Calculated properties

[r²SCAN] MoO3 (space group Cmcm, orthorhombic): average electron effective mass = 0.59 m_0
[r2SCAN+rVV10] Fm-3m NbN (100) on Pnma TcP3 (100): minimum distance across the interface d_min = 2.49 Å, interface dipole potential = -1.53 eV
[r2SCAN+U] CaMnSnO4 (space group Imma), at 600 K: heat-carrier mean free path (median) = 18 nm, thermal-conductivity-weighted median phonon group velocity = 3.2 km/s, median τ_ph (heat carriers) = 4.7 ps
[r2SCAN+rVV10] La4Ba2Sb3O2 (space group I4/mmm, tetragonal): average Ba Bader charge = 1.30 e, average La Bader charge = 1.45 e, average Sb Bader charge = -1.84 e, average O Bader charge = -1.43 e